DFT results

[r²SCAN] Li3BO3 [P63/m]: unit cell volume = 118.7 Å³, number of atoms in the cell = 14